## RbHgCdF6 in F-43m
r2SCAN results
unit cell volume (36 atoms): 657.0 Å³

## AsAuCa2O6 in C2/m
r2SCAN results
unit cell volume: 244.7 Å³
number of atoms in the cell: 20

## Cu3Pt in P63/mmc
r2SCAN results
cell volume V: 100.3 Å³
number of atoms in the cell: 8

## NaCl-type gallium phosphide
PET-OMat-S (machine-learned potential) results
volume of the conventional unit cell (Z = 4): 137.5 Å³

## AgW in P4/nmm
HSE06 results
unit-cell volume (8 atoms): 135.2 Å³
volume per atom: 16.89 Å³

## hexagonal H3O3Y
PBEsol results
conventional cell volume: 117.1 Å³
number of atoms in the cell: 14
volume per atom: 8.364 Å³

## L12 InLa3
r2SCAN results
volume of the unit cell: 130.6 Å³
number of formula units Z: 1

## Mg4N8NbTa3 in R-3m
r2SCAN results
volume of the unit cell (hexagonal axes): 498.7 Å³
number of formula units Z: 3
volume per atom: 10.39 Å³

## La4Bi2O in I4/mmm
r2SCAN results
cell volume: 422.2 Å³
number of atoms in the cell: 14
volume per atom: 30.16 Å³

## InY2Zn2 in Cmmm
r2SCAN results
unit cell volume: 225.5 Å³
number of formula units Z: 2

## C17H21BrO in P21
r²SCAN+rVV10 results
conventional cell volume: 717.6 Å³
number of atoms in the cell: 80

## Cd8SSeTe6 in F-43m
PBE results
volume of the unit cell: 2210 Å³
number of formula units Z: 4

## CuGe2SiAs4 in Fmm2
r2SCAN results
volume of the conventional unit cell: 705.9 Å³
number of formula units Z: 4
volume per atom: 22.06 Å³

## Ta3Co5 in Cmmm
r²SCAN+rVV10 results
conventional cell volume: 204.4 Å³
number of atoms in the cell: 16
volume per atom: 12.77 Å³

## 2H-cuprous chromite
r2SCAN results
cell volume V: 86.56 Å³
number of atoms in the cell: 8

## Cu3O5Sr2 in Cmmm
r2SCAN results
volume of the unit cell (20 atoms): 263.2 Å³

## Pb2Th5O12 in I4/mmm
PBEsol results
conventional cell volume (38 atoms): 590.5 Å³

## zircon-type bismuth vanadate
HSE06 results
volume of the unit cell: 342.5 Å³
number of formula units Z: 4
volume per atom: 14.27 Å³

## K5Te3 in I4/m
r²SCAN+rVV10 results
cell volume V (Z = 4): 1184 Å³

## BaMgMoO6Sr in F-43m
r2SCAN results
unit-cell volume: 511.6 Å³
number of atoms in the cell: 40
volume per atom: 12.79 Å³

## WMoCuAl5 in P4/mmm
PBE results
volume of the conventional unit cell: 118.1 Å³
number of formula units Z: 1
volume per atom: 14.77 Å³

## Ti2CN in P4/mmm
GFN1-xTB (tight binding) results
unit-cell volume: 38.06 Å³
number of formula units Z: 1
volume per atom: 9.514 Å³

## HfN3TiZr in P21/m
r2SCAN results
unit cell volume: 132.9 Å³
number of atoms in the cell: 12

## BaMgIn3 in I-4m2
HISS results
unit cell volume: 293.3 Å³
number of formula units Z: 2